r2SCAN predicts that the (101) surface of Pd3PtS4 (P42/m) (ending in Pd over 2 S) has a surface energy of 1.0 J/m2. HSE06 gives Sr2CaBi2Cu2O8 (I4/mmm) a sizes of the largest moments within atomic spheres (Cu) of 0.58 μB. r2SCAN+U predicts that monoclinic Bi2Cu(SeO3)4 (P21/c) has a nearest neighbours (Se–O) of 1.68 Å, a nearest neighbours (Cu–O) of 1.94 Å and a nearest neighbours (Bi–O) of 2.24 Å. r2SCAN gives orthorhombic BiGa2OF7 (Imm2) (remark: signs depend on the cell's orientation) an ions' part of the Pockels coefficient (r33) of 4.84 pm/V, an ions' part of the Pockels coefficient (r42) of 1.72 pm/V, an ions' part of the Pockels coefficient (r13) of 1.42 pm/V, an ions' part of the Pockels coefficient (r23) of 1.32 pm/V and an ions' part of the Pockels coefficient (r51) of 0.10 pm/V. PBEsol predicts that tetragonal Na2LiInI4 (I4/mmm) has an elastic Debye temperature of 148.1 K. LDA predicts that orthorhombic La2Lu3ZrGa4 (C222) has a density of states within about 0.4 eV of the Fermi level of 0.959 states/eV per atom. HSE12s gives TaNbV3 (Cm) a volume of 15 Å³/atom. HSE06 gives hexagonal Rb2Te (P63/mmc) an electronic permittivity of 3.99, a refractive index of 2.00, a birefringence of 0.028, a reflectance below the gap of 0.111 and an electronic polarisability of 14.7 Å³ per formula unit. r2SCAN gives cubic Na3PS3 (P213) a volume of 22 Å³/atom. r2SCAN with HSE06 band edges gives Hg vacancy in HgCdO2 (C2/m) (in equilibrium with the phases into which the crystal would decompose) (remark: The perfect crystal gains by a distortion that a defect or a carrier set off in another calculation, so it is probably unstable at 0 K, and these numbers are for the undistorted form) a formation energy with Fermi level at valence band top (charge +2) of 0.56 eV, a formation energy with Fermi level at valence band top (charge +1) of 1.07 eV, a formation energy with Fermi level at valence band top (charge 0) of 2.71 eV and a formation energy with Fermi level at valence band top (charge -2) of 6.10 eV. r2SCAN predicts that ScMgPt2Ga2 (P-3m1) has an energy of formation of -0.9 eV/atom. r2SCAN gives orthorhombic BaY2MgO5 (Immm) an electronic permittivity of 3.98, an ionic permittivity of 18.8, a refractive index of 2.00, a birefringence of 0.028, a reflectance below the gap of 0.111 and an electronic polarisability of 14.7 Å³ per formula unit. PET-OMat-S (machine-learned potential) predicts that tetragonal Al2SSe2 (I41md) has a shear modulus (Hill average) of 19.05 GPa, a Young's modulus (Hill average) of 46.35 GPa, an elastic constant C11 of 70.34 GPa, an elastic constant C12 of 12.29 GPa, an elastic constant C13 of 10.35 GPa and an elastic constant C33 of 44.46 GPa. r2SCAN gives cubic MoRu (Pm-3m) a density of 10.95 g/cm³, a mean distance to the nearest neighbour of 2.687 Å, a lattice constant a of 3.103 Å and a mean distance from the Mo site to its 8 nearest neighbours of 2.687 Å. r2SCAN gives tetragonal Pd17In4Se4 (I4/m) (remark: metallic, and in good metals electrons carry most of the heat) a bulk over shear modulus of 3.01, a longitudinal sound speed of 3.87 km/s, a transverse sound speed of 1.85 km/s, a mean sound speed of 2.09 km/s, a Debye temperature of 242 K and a minimum lattice thermal conductivity of 0.64 W/(m K). r2SCAN+U gives BaVMoO6 (C2) a mean Bader charge (Ba) of 1.72 e, a mean Bader charge (V) of 2.21 e, a mean Bader charge (Mo) of 2.89 e and a mean Bader charge (O) of -1.14 e. HSE06 gives CB electrons in perovskite HoScO3 a Seebeck coefficient at 300 K (doping 1e+18 per cm³) of -750 μV/K, a Seebeck coefficient at 300 K (doping 1e+19 per cm³) of -551 μV/K, a Seebeck coefficient at 300 K (doping 1e+20 per cm³) of -355 μV/K and a Seebeck coefficient at 300 K (doping 1e+21 per cm³) of -171 μV/K. r2SCAN+U gives orthorhombic PrCuO3 (Pnma) an energy of formation of -2.2 eV/atom. r2SCAN predicts that Ba2Pt4ZnSb3 (P-4m2) has an interband ε2 (3 eV) of 8.4 and an interband ε2 (5 eV) of 6.4. r2SCAN+D3(BJ) gives Ti2HgCl4 (C2/m) (at 0.5 GPa) (remark: without LO-TO splitting) a top optical phonon of 404 cm-1. r2SCAN gives rhombohedral Sc2In2N (R-3m) a phonon-limited resistivity at 300 K along the best direction in r2SCAN, with any correction for spin-orbit coupling of 15.97 μΩ cm. r2SCAN predicts that Ca4N2Se (Cmcm) has a bulk modulus of 68 GPa. r2SCAN+rVV10 predicts that the Cu(110)/1L WSSe (Se side down) junction has a unrelaxed work of separation of 0.863 J/m², a spacing of 2.363 Å and a work function of the contact of 4.451 eV. revPBE gives Ba6SbB3S12 (P21/c) (remark: it relaxed far from the starting structure) a lattice constant a of 13.281 Å, a lattice constant b of 21.519 Å, a lattice constant c of 8.750 Å and a cell angle β of 102.65 degrees.